Calculated properties

Formula, Symmetry, Functional, Result
LiThSb, I4/mmm, r2SCAN meta-GGA, density 7.66 g/cm³; energy above competing phases 20 meV/atom; cohesive energy 4.16 eV/atom; states at Fermi level 0.50 per eV per atom
Na2Mn3Cl8, R-3m, r2SCAN meta-GGA, density 2.63 g/cm³; energy above competing phases -1 meV/atom; cohesive energy 3.48 eV/atom
SrAgCl, P4/nmm, vdW-DF3-opt2, density 5.08 g/cm³; energy above competing phases 158 meV/atom; states at Fermi level 0.31 per eV per atom
CoBO3, R-3c, r2SCAN meta-GGA, density 5.01 g/cm³; energy above competing phases 42 meV/atom; cohesive energy 5.78 eV/atom
TlInCl2, Pnma, r2SCAN+rVV10, density 5.59 g/cm³; energy above competing phases 28 meV/atom; cohesive energy 3.01 eV/atom
TaGe, Pnma, r2SCAN+rVV10, density 12.81 g/cm³; cohesive energy 6.30 eV/atom; states at Fermi level 0.65 per eV per atom
potassium tetrabromomercurate(II), P21, r2SCAN+rVV10, density 4.18 g/cm³; cohesive energy 2.58 eV/atom
PdZrF6, R-3, r2SCAN meta-GGA, density 4.18 g/cm³; energy above competing phases 39 meV/atom; cohesive energy 4.90 eV/atom